Calculated properties

r2SCAN+U gives delafossite CuFeO2 (R-3m) (at 300 K) a cubic forces at classical thermal displacements percent of harmonic of 19, a four phonon percent of heat carrying phonons scattering of 18 and a tunnelling percent of conductivity of 1. r2SCAN gives γ′-Ni3Al (Pm-3m) (at 600 K) a cubic forces at classical thermal displacements percent of harmonic of 21, a four phonon percent of heat carrying phonons scattering of 14 and a tunnelling percent of conductivity of 3. r2SCAN gives HgMgSi2As4 (I-4, #82) (T = 600 K) a cubic forces at classical thermal displacements percent of harmonic of 25, a four phonon percent of heat carrying phonons scattering of 31 and a tunnelling percent of conductivity of 9. r2SCAN+rVV10 gives AgAlGeTe4 (I-4) (at 300 K) a cubic forces at classical thermal displacements percent of harmonic of 20, a four phonon percent of heat carrying phonons scattering of 13 and a tunnelling percent of conductivity of 2. r2SCAN gives HgCu2SiSe2S2 (Fmm2, #42) (T = 300 K) a cubic forces at classical thermal displacements percent of harmonic of 22, a four phonon percent of heat carrying phonons scattering of 30 and a tunnelling percent of conductivity of 8. r2SCAN gives manganous ferrocyanide (P-31m, #162) (T = 300 K) a cubic forces at classical thermal displacements percent of harmonic of 16. r2SCAN+rVV10 predicts that PtBa2Se (R-3m, #166) (T = 600 K) has a cubic forces at classical thermal displacements percent of harmonic of 29, a four phonon percent of heat carrying phonons scattering of 17 and a tunnelling percent of conductivity of 6. r2SCAN gives zinc-blende ZnS (T = 300 K) a cubic forces at classical thermal displacements percent of harmonic of 21, a four phonon percent of heat carrying phonons scattering of 18 and a tunnelling percent of conductivity of 1. r2SCAN+U gives VP2O7 (P21, #4) (T = 600 K) a cubic forces at classical thermal displacements percent of harmonic of 19, a four phonon percent of heat carrying phonons scattering of 32 and a tunnelling percent of conductivity of 37. r2SCAN+rVV10 gives UBaP2S8 (P42/mbc, #135) (T = 300 K) a cubic forces at classical thermal displacements percent of harmonic of 17, a four phonon percent of heat carrying phonons scattering of 7 and a tunnelling percent of conductivity of 8. r2SCAN gives TiB (Pnma) (at 600 K) a cubic forces at classical thermal displacements percent of harmonic of 17, a four phonon percent of heat carrying phonons scattering of 3 and a tunnelling percent of conductivity of 1. r2SCAN+U predicts that Ni3Mg5O8 (R-3m, #166) (T = 300 K) has a cubic forces at classical thermal displacements percent of harmonic of 14 and a four phonon percent of heat carrying phonons scattering of 5.